PbZrO3 (I4/mcm), (001) surface, ending in ZrO2 over PbO, from the bulk band edges
functional: DFT-HSE06
surface ionization potential (IP): 5.29 eV

Li8PtO6 (R-3), (10-11) surface, ending in Li over O, from the bulk band edges
functional: DFT-HSE06
surface ionization potential (IP): 4.68 eV

trirutile CoSb2O6, (001) surface, outermost layer a half-occupied layer of CoO2, subsurface SbO2, from the bulk band edges
functional: r2SCAN+U
surface ionization potential (IP): 6.56 eV

Mg3ReH7 (No. 194), (10-10) surface, outermost layer Mg2H3, subsurface 4 H, from the bulk band edges
functional: DFT-HSE06
surface ionization potential (IP): 4.75 eV

anticotunnite Li2O, (010) surface, 9.3 Å film
functional: optB88-vdW
surface ionization potential (IP): 3.91 eV

Sc7BCl12 (No. 146), (11-20) surface, outermost layer Cl, subsurface Cl and Cl, from the bulk band edges
functional: DFT-r2SCAN
surface ionization potential (IP): 4.17 eV

Ba2LaInTe5 (No. 36), (100) surface, outermost layer Ba2LaInTe5, subsurface Ba2LaInTe5, from the bulk band edges
functional: r2SCAN+rVV10
surface ionization potential (IP): 4.81 eV

Sn2PtS6, nanosheet
functional: DFT-PBEsol
ionization potential (IP): 6.29 eV